Calculated properties

r²SCAN+rVV10 predicts that byströmite (magnesium antimonate) has a density ρ of 6.03 g/cm³, an energy above the convex hull of competing phases of -138 meV atom⁻¹ and an atomization energy per atom of 4.75 eV per atom. As measured, it has a density of 5.7 g/cm³ (bystromite). r²SCAN predicts that Na2AuSbS4 in I-42m has a density ρ of 3.88 g/cm³. r²SCAN+rVV10 predicts that monoclinic LaAuO2(SeO4) in #13 has a density ρ of 5.84 g/cm³ and an atomization energy per atom of 4.57 eV per atom. r²SCAN gives tetragonal Na2CaTa2O7 in #139 a density ρ of 5.91 g/cm³, an energy above the convex hull of competing phases of 54 meV atom⁻¹ and an atomization energy per atom of 6.26 eV per atom.